Hf₃TaAl₂ in No. 164
functional: HSE
cell volume: 114.7 Å³
number of atoms in the cell: 6

Cs₄Cu₃AgO₄ in No. 42
functional: vdW-DF3-opt1
cell volume (48 atoms): 1150 Å³
volume per atom: 23.95 Å³

Sr₂MgH₆ in No. 164
functional: r²SCAN
cell volume (9 atoms): 108.5 Å³

KNaBaSn in F-43m
functional: PET-MAD-S 1.6 (machine-learned potential)
cell volume (16 atoms): 567.0 Å³
volume per atom: 35.44 Å³

InSbSSe₂ in No. 156
functional: HSE06+D3(BJ)
cell volume (5 atoms): 120.2 Å³

D1a TiCu₄
functional: TM
cell volume: 121.8 Å³
number of formula units Z: 2

Ga₂AlAs₃ in No. 156
functional: GFN1-xTB (tight binding)
cell volume: 139.3 Å³
number of atoms in the cell: 6

LuNpF₆ in No. 31
functional: r²SCAN
cell volume (Z = 2): 208.2 Å³

Y₃SbBi₂ in No. 164
functional: MACE-MPA-0 (machine-learned potential)
cell volume (6 atoms): 187.9 Å³

NaNdW2O8 in I-4
functional: HSE
cell volume: 325.2 Å³
number of atoms in the cell: 24

lithium niobate-type zinc metagermanate
functional: PET-MAD-S 1.6 (machine-learned potential)
cell volume (hexagonal axes): 284.8 Å³
number of formula units Z: 6

ZrTiNbCu in No. 129
functional: r2SCAN+rVV10
cell volume: 138.6 Å³
number of formula units Z: 2
volume per atom: 17.32 Å³

Ca₃Fe₃Sb₄ in No. 43
functional: GGA-PBE
cell volume (Z = 8): 1912 Å³

Mo4Ag in I4/m
functional: r2SCAN+SOC
cell volume: 159.7 Å³
number of atoms in the cell: 10

TiTa₂Mo₆ in No. 162
functional: PET-MAD-S 1.6 (machine-learned potential)
cell volume: 145.7 Å³
number of formula units Z: 1

BaCdAgGe₂ in No. 119
functional: r2SCAN+D3(BJ)
cell volume: 234.4 Å³
number of atoms in the cell: 10
volume per atom: 23.44 Å³

Cu2Zn(PO4)(OH)3·2H2O in P21/c
functional: r2SCAN+U
cell volume (Z = 4): 724.8 Å³
volume per atom: 9.060 Å³

InAl₂N₃ in No. 36
functional: HSE
cell volume (Z = 4): 284.4 Å³

ZnMnTi₂O₆ in No. 146
functional: r²SCAN
cell volume (hexagonal axes): 313.8 Å³
number of atoms in the cell: 30

ScPdSn in No. 186
functional: r²SCAN
cell volume (Z = 2): 119.9 Å³

Gd₂Ti₂O₅Te₂ in No. 139
functional: r2SCAN+rVV10
cell volume: 396.9 Å³
number of formula units Z: 2

Al2SnSe in I-42d
functional: r2SCAN+D3(BJ)-ATM
cell volume (Z = 4): 425.4 Å³

In2PSb in R3m
functional: GGA-PBEsol
cell volume (hexagonal axes): 364.2 Å³
number of formula units Z: 3
volume per atom: 30.35 Å³

Mn₂Li₃Au₃ in No. 47
functional: GGA-PBEsol
remark: not the ground state
cell volume (8 atoms): 120.3 Å³